Calculated properties

PtNiAl2 in Cm by PBEsol -> unit cell volume (Z = 2) 106.7 Å³, volume per atom 13.33 Å³
WRh7 intermetallic in Fm-3m by BLYP -> unit cell volume (32 atoms) 480.3 Å³
InN (indium nitride) in P6_3/mmc by LDA -> cell volume V (4 atoms) 50.49 Å³
MgTl2O2 (magnesium thallium oxide) in R-3m by HSE06+D3(BJ) -> volume of the conventional unit cell (hexagonal axes, Z = 3) 239.0 Å³
YGaO2S in P4mm by LDA -> volume of the conventional unit cell 75.00 Å³, number of atoms in the cell 5
C10H34N4Rb2O22P4 in P-1 by HSE06+D3 -> unit cell volume (Z = 1) 717.3 Å³
BaPd intermetallic in Cmcm by r2SCAN -> cell volume V 245.0 Å³, number of atoms in the cell 8, volume per atom 30.63 Å³
K2AlH5 (potassium aluminum hydride) in P4/mmm by PBEsol+D3(BJ) -> unit-cell volume 112.9 Å³, number of formula units Z 1, volume per atom 14.11 Å³
Na2MgGeSe4 in I-42m by r2SCAN -> cell volume V (16 atoms) 380.8 Å³, volume per atom 23.80 Å³
monoclinic BaBiO3 in C2/m by PBEsol -> cell volume 327.7 Å³, number of formula units Z 4
spinel ZnCr2S4 in Fd-3m by HSE06+D3 (remark: D3 may have made this false) -> unit cell volume (Z = 8) 989.5 Å³, volume per atom 17.67 Å³
Zn5SSe3Te in Imm2 by Stillinger-Weber (force field) -> unit cell volume (20 atoms) 469.0 Å³
Mn2MoN (manganese molybdenum nitride) in R3m by PBEsol -> unit cell volume (hexagonal axes) 124.8 Å³, number of atoms in the cell 12
Sc5Pb3 intermetallic in P6_3/mcm by PBE -> volume of the conventional unit cell (16 atoms) 393.6 Å³
BaBi2S4 in C2/c by r2SCAN -> volume of the unit cell 3866 Å³, number of formula units Z 16
MgZnCl4 (magnesium zinc chloride) in P-4m2 by PET-MAD-S 1.6+D3(BJ) (machine-learned potential) -> cell volume V (6 atoms) 147.5 Å³, volume per atom 24.59 Å³